First-principles data

Compound & Space group & Case & Method & Average hole effective mass (HSE06) [m_e] \\
\hline
Ga$_5$As$_3$Te$_3$ & Cm & carriers: holes & HSE06 with spin-orbit coupling where it matters, averaged at 300 K, over all directions & 0.29 \\
B3 beryllium sulphide & - & - & HSE06 with spin-orbit coupling where it matters, averaged at 300 K, over all directions & 0.77 \\